When Cu2NpRuO8 (Cmmm) is calculated with r²SCAN, the calculated band gap is 0.00 eV.
When CdHg₃MgSe₅ (cadmium mercury magnesium selenide) (#44) is calculated with EV93, the median energy of the optical transitions is 3.769 eV.
We ran HSE06 on (NH₄)₂PO₃F (#33) and found that its calculated band gap is 6.65 eV.
We ran r²SCAN on In₂BP₃O₁₂ (#176) and found that its formation energy is -2.29 eV per atom.
When intermetallic HfNiPdPt (#47) is calculated with r²SCAN, the volume is 14.9 Å³ per atom.
When hole transport in AgCuO₂ (silver copper oxide) (#12) is calculated with HSE06+SOC, the highest power factor over relaxation time (300 K) is 30 ×10¹⁰ W/(m K² s), the highest power factor over relaxation time (600 K) is 67 ×10¹⁰ W/(m K² s) and the highest power factor over relaxation time (900 K) is 90 ×10¹⁰ W/(m K² s).
We ran r2SCAN+rVV10 on CoSBr (Pmmn) and found that its energy above hull is 63 meV/atom, its cohesive energy is 3.69 eV/atom and its density is 4.84 g/cm³.
When TiN(100) (Fm3̄m) deposited on CuSbS₂(001) (Pnma) is calculated with r2SCAN+rVV10 (remark: this method failed a lab check: work of separation), the work of separation is 1.01 J/m².
When Ca₂ScPt₄Ge₃ (calcium scandium platinum germanide) (#115) is calculated with r²SCAN, the quadrupole coupling size (Sc) is 8.23 MHz and the highest NQR line (Sc) is 1.76 MHz.
When a (010)-oriented RuPSe surface (#14) (11.8 Å thin film) is calculated with PBEsol, the work function is 4.77 eV.
When LuInB₂O₆ (#148) is calculated with r²SCAN, the hole mass (harmonic mean over directions) is 1.516 m_e.
We ran N12 on TiW₂O₈ (titanium tungsten oxide) (#164) (remark: doubtful) and found that its hole mass (harmonic mean over directions) is 4.069 m_e.
When AlAm3S6 (Cmc21) is calculated with r²SCAN, the plasma frequency is 0.43 eV, the rms Fermi velocity is 0.79 ×10⁵ m/s, the resistivity times mean free path is 262 ×10⁻¹⁶ Ω m², the lowest plasma frequency is 0.32 eV, the highest plasma frequency is 0.59 eV and the resistivity times mean free path along best axis is 171 ×10⁻¹⁶ Ω m².
When EuSi₆ON₈ (#44) is calculated with r²SCAN, the calculated band gap is 1.57 eV.
When NaInWF6 (P-31c) is calculated with r2SCAN+U, the mean Bader charge (Na) is 0.91 e, the mean Bader charge (In) is 0.99 e, the mean Bader charge (W) is 2.73 e and the mean Bader charge (F) is -0.77 e.
When YRh₂PtB (yttrium rhodium platinum boride) (#123) is calculated with r²SCAN, the states at the Fermi level per eV per atom of its element (Y 4d) is 0.008, the states at the Fermi level per eV per atom of its element (Rh 4d) is 0.042, the states at the Fermi level per eV per atom of its element (Pt 5d) is 0.022 and the states at the Fermi level per eV per atom of its element (B 2p) is 0.029.
When LaBi₃Mn₄O₁₂ (lanthanum bismuth manganese oxide) (#6) is calculated with r²SCAN, the formation energy is -2.00 eV per atom.
We ran r2SCAN+rVV10 with HSE06 band edges on a TaP(101) (I4₁md)/B₄C(010) (Cm) stack (remark: this method failed a lab check: a barrier's change between two metals on one substrate) and found that its electron barrier is 1.96 eV and its hole barrier is 1.82 eV.
When LaFeN₂ (lanthanum iron nitride) (#152) (at a temperature of 300 K) is calculated with r²SCAN, the cubic forces at classical thermal displacements percent of harmonic is 16, the four phonon percent of heat carrying phonons scattering is 3 and the tunnelling percent of conductivity is 3.
When 193Ir Mössbauer spectroscopy of intermetallic Sr₆RhIr (#38) is calculated with r2SCAN+rVV10, the isomer shift against Ir metal (Ir) is 2.16 mm/s.
We ran r2SCAN shifted to the HSE06 gap on Ba₃Tc₂O₇ (barium technetium oxide) (#139) and found that its refractive index at 589 nm (across c) is 2.59 and its refractive index at 589 nm (along c) is 2.46.
We ran r²SCAN on intermetallic NiGa₂ (#139) and found that its superconducting gap is 0.036 meV, its London penetration depth is 35 nm, its coherence length is 3600 nm, its Sommerfeld coefficient with phonon enhancement is 3.4 mJ/(K² mol of formula units), its states of both spins at Fermi level is 0.35 per eV per atom and its plasma energy is 6.7 eV.
When 121Sb Mössbauer spectroscopy of Ti₄Sb₂AsP (#164) is calculated with r²SCAN, the isomer shift against InSb (Sb) is 1.00 mm/s, the quadrupole coupling (Sb) is 3.46 mm/s, the field gradient Vzz (Sb) is -7.88 ×10²¹ V/m² and the field gradient's asymmetry (Sb) is 0.00.
When Ba₂FeOsO₆ (barium iron osmium oxide) (#166) is calculated with r2SCAN+U shifted to the HSE06 gap, the calculated onset above band gap is 0.42 eV, the onset of direct absorption at 10 per μm is 2.70 eV, the direct absorption at 589 nm is 0.00 per μm and the efficiency of an ideal solar cell 0.5 μm thick by direct absorption is 8.1 %.
We ran r²SCAN on a neutral Ir-on-Zn antisite (next to 4 Au, 2 Ir and 6 Zn) in IrAu2Zn5 (C2/m) (32-atom cell, from the pure elements) (remark: doubtful) and found that its formation energy is 0.82 eV.
When a (111)-oriented intermetallic Fe₃Zn₅ surface (#65) is calculated with r²SCAN, the surface energy is 1.63 J/m².
We ran r2SCAN+rVV10 on CoMnTe₂ (cobalt manganese telluride) (#115) and found that its plasma frequency is 1.99 eV, its rms Fermi velocity is 3.33 ×10⁵ m/s, its resistivity times mean free path is 46.5 ×10⁻¹⁶ Ω m², its lowest plasma frequency is 0.59 eV, its highest plasma frequency is 2.40 eV and its resistivity times mean free path along best axis is 32.3 ×10⁻¹⁶ Ω m².
We ran r2SCAN+rVV10 with HSE06 band edges on a Sr-site vacancy (V_Sr) in SrIn₂S₄ (strontium indium sulfide) (#70) (8b site (0.12, 0.12, 0.62)) (remark: further charges may be stable) and found that its transition level above valence band (+2/0) is 0.74 eV, its transition level below conduction band (+2/0) is 2.48 eV, its transition level above valence band (0/-2) is 1.16 eV and its transition level below conduction band (0/-2) is 2.06 eV.
When Ca3NbN3 (Cmcm) is calculated with r²SCAN, the strongest infrared line is 657 cm-1, the strongest infrared line's intensity is 1510 km/mol, the total infrared intensity is 6223 km/mol and the highest polar longitudinal frequency is 767 cm-1.
When Tl₂YBiS₄ (thallium yttrium bismuth sulfide) (#10) is calculated with r2SCAN+rVV10, the electrons per atom (filled shells, Tl 6s) is 1.9, the band centre from the valence band top (filled shells, Tl 6s) is -4.52 eV, the electrons per atom (filled shells, Tl 6p) is 0.9, the electrons per atom (filled shells, Y 4d) is 1.7, the electrons per atom (filled shells, Bi 6s) is 2.0 and the band centre from the valence band top (filled shells, Bi 6s) is -10.15 eV.
We ran r²SCAN on a (101̄1)-oriented intermetallic SrLaPd₄In₂ surface (#187) (top layer In, then La) and found that its work function is 3.20 eV.
We ran r2SCAN+U on Mg2Ni2Ta2O9 (P-3c1) (at 300 K) and found that its lattice thermal conductivity is 8.1 W/(m K), its isotopically pure lattice thermal conductivity is 8.1 W/(m K), its lattice thermal conductivity in 100 nm grains is 4.4 W/(m K), its lattice thermal diffusivity is 2.8 mm²/s, its isochoric heat capacity is 2.93 MJ/(m³ K) and its heat capacity weighted anharmonic linewidth percent of frequency is 1.9.